Computed values

Task: estimate the PBEsol+DMFT result for orthorhombic TaW2MoAs4 (Pmm2) (at the lattice parameters of TaW2MoP4).
Answer: γ 9.608 mJ/(mol K²)